DFT results

crystal & space group & case & functional & result \\
\hline
InSnAu$_{2}$Co & P3m1 & AFM, alternating (10$\bar{1}$1) planes & DFT-PBEsol & density 12.20 g/cm³; mean distance to the nearest neighbour 2.655 Å \\
Bi2SeS2 & Pnma & - & r²SCAN+rVV10 & density 7.14 g/cm³; energy above competing phases 4 meV/atom; cohesive energy 3.23 eV/atom \\
Ni$_{4}$Ti$_{3}$P$_{4}$ & Immm & - & DFT-r2SCAN & density 6.15 g/cm³; energy above competing phases 47 meV/atom; cohesive energy 5.17 eV/atom; states at Fermi level 0.57 per eV per atom \\
InAsSe & Pnma & - & r²SCAN+rVV10 & density 5.56 g/cm³; energy above competing phases 41 meV/atom; cohesive energy 3.22 eV/atom \\